HgCdMgSe3 in C2221
functional: r²SCAN
unit cell volume: 676.5 Å³
number of atoms in the cell: 24

FeTa7 in I4/mmm
functional: PET-OMat-S (machine-learned potential)
unit cell volume: 276.5 Å³
number of atoms in the cell: 16
volume per atom: 17.28 Å³

Bi2Au2Cs in C2/m
functional: r²SCAN+rVV10
unit cell volume (Z = 2): 301.7 Å³

FeNbW in Imma
functional: HSE
remark: doubtful
unit cell volume (Z = 4): 186.0 Å³

BiInTlH in P3m1
functional: r²SCAN+rVV10
unit cell volume: 104.2 Å³
number of formula units Z: 1

CdTi2 in P63/mmc
functional: OFR2
unit cell volume (6 atoms): 109.0 Å³

RuAsP in P2/m
functional: SevenNet-l3i5 (machine-learned potential)
unit cell volume (Z = 2): 95.45 Å³

Al3CoTa2 in R-3m
functional: HSE
unit cell volume (hexagonal axes, 18 atoms): 260.7 Å³

PdAuIn2 in P-3m1
functional: MACE-MPA-0 (machine-learned potential)
unit cell volume (4 atoms): 88.36 Å³

half-Heusler hafnium nickel stannide in F-43m
functional: GGA-PBEsol
unit cell volume (12 atoms): 219.7 Å³

GaSCl in P21/m
functional: optPBE-vdW
unit cell volume (6 atoms): 152.2 Å³

CoAlWTi3 in Amm2
functional: EAM (force field)
unit cell volume: 392.9 Å³
number of formula units Z: 4